- rubidium rhenium hydride (Rb3ReH8) (I-42m): DFT-r2SCAN energy above the convex hull 0.0 meV/atom, atomization energy per atom 2.68 eV/atom, crystallographic density D_x 4.21 g/cm^3, ΔH_f (incl. SOC) -0.301 eV/atom
- potassium uranium tin telluride (K2U2SnTe6) (C2/m): r²SCAN+rVV10 shifted to the HSE06 gap calculated absorption onset relative to the band gap 0.02 eV, lowest photon energy with direct absorption coefficient α_dir ≥ 10 μm⁻¹ 1.42 eV, optical absorption coefficient for vertical transitions at a wavelength of 589 nm 14 per μm, ideal solar cell efficiency η (thickness L = 0.5 μm, direct absorption) 32.1 %
- Ti3Al5 (Pmmm): DFT-r2SCAN (remark: metallic, and in good metals electrons carry most of the heat) bulk-to-shear modulus ratio 1.35, longitudinal wave speed c_L 8.00 km s⁻¹, transverse wave speed c_T 4.88 km s⁻¹, Debye sound velocity v_D 5.39 km s⁻¹, Debye temperature 639 K, κ_ph,min 1.6 W/mK
- amorphous Ge21Sb24Se47Si8: a learned potential dens. 4.666 g/cm^3, atom density 33.514 atoms/nm³, average CN 2.919
- barium gold scandium selenide (BaAuScSe3) (P21/m): HSE06+SOC σ/τ (undoped, best-conducting axis, 600 K) 0.0022 ×10¹⁸ per Ω m s, σ/τ (undoped, best-conducting axis, 900 K) 0.060 ×10¹⁸ per Ω m s, second-largest eigenvalue of the σ/τ tensor at zero doping and 600 K 0.0013 ×10¹⁸ per Ω m s, second-largest eigenvalue of the σ/τ tensor at zero doping and 900 K 0.037 ×10¹⁸ per Ω m s, σ/τ (no doping, third principal direction, T = 600 K) 0.00021 ×10¹⁸ per Ω m s, σ/τ (no doping, third principal direction, T = 900 K) 0.0048 ×10¹⁸ per Ω m s
- Au-Ga-Sn compound Au2GaSn2 (Cmc21): DFT-r2SCAN a-axis lattice constant 4.295 angstrom, lattice parameter b 13.02 angstrom, length of lattice vector c 8.616 angstrom, crystallographic density D_x 9.666 g/cm^3, mean nearest-neighbour distance 2.685 angstrom, shortest Ga–neighbor distance in the first coordination shell 2.629 angstrom
- hafnium niobium tungsten carbide (Hf2NbWC4) (C2/m), (010) slab, t_film = 4.7 Å: r²SCAN+SOC work function 3.84 eV
- strontium calcium indium arsenide (Sr2CaIn2As4) (C2/m): DFT-PBEsol (remark: doubtful: the gap is so narrow that the bands may be crossed or inverted) calculated E_gap 0.05 eV
- lanthanum yttrium selenide (LaY2Se3) (Immm): r²SCAN+rVV10 44 component of the elastic stiffness tensor in Voigt notation 14.8 GPa, 55 component of the elastic stiffness tensor in Voigt notation 90.9 GPa, 66 component of the elastic stiffness tensor in Voigt notation 18.5 GPa
- francium palladium sulfide (FrPd2S3) (R-3m): r²SCAN+rVV10 electron mass m* in the basal (ab) plane 0.40 m_0, conduction-band effective mass along c 1.4 m_0
- Sr3TeO6 (P-1): DFT-r2SCAN NN Te–O separation 1.89 angstrom, NN Sr–O separation 2.35 angstrom
- Ag2CdSnSe4 (I-42m): GAM minimum optical phonon frequency ω_min at the Γ point (imaginary modes negative) 34.52 1/cm